Simulation summary

K2BaMnV2O8 (P-3m1) / r2SCAN+U shifted to the HSE06 gap / ordinary refractive index at 589 nm 1.98 / refractive index for 589 nm light polarised parallel to the c-axis 2.01
AlS$_{3}$Y (No. 62), 600 K / DFT (r2SCAN) / single-grain lattice thermal conductivity κ$_{l}$ (a axis, 100 nm grain) 1.4 W/m-K / intragranular κ$_{lat}$ along the b axis (grain size 100 nm) 1.4 W/m-K / κ$_{L}$ along c in a single 100 nm grain 1.2 W/m-K
Ca3Mg5Si8O24 (P1) / hybrid DFT (HSE06) / calculated E$_{gap}$ 6.77 eV
Ta2NbAsSb2 (Amm2, #38) / DFT-PBEsol / average DOS within approximately ±0.2 eV of the Fermi level 0.196 states/eV per atom / polycrystalline shear modulus in the Voigt-Reuss-Hill approximation 87.04 GPa / Young's modulus (Voigt–Reuss–Hill average) 219.2 GPa / polycrystalline Poisson's ratio ν (Hill average) 0.259 / isotropic aggregate V$_{P}$ 4.930 km/s / polycrystalline transverse sound velocity 2.810 km/s